Ca2CdP2 [Cmc21] | r2SCAN | E_above_hull 0.0 meV atom⁻¹ | crystal binding energy relative to isolated atoms 3.49 eV per atom | density 3.56 g/cm³